{"formula": "orthorhombic NbV2P", "sg": "Cmcm", "case": "-2% biaxial strain in the (001) plane", "xc": "PBEsol+DMFT", "electronic heat capacity coefficient γ [mJ/(mol K²)]": 5.620}
{"formula": "Sc2Mn3Ge", "sg": "P63/mmc", "xc": "PBEsol+DMFT", "electronic heat capacity coefficient γ [mJ/(mol K²)]": 15.336}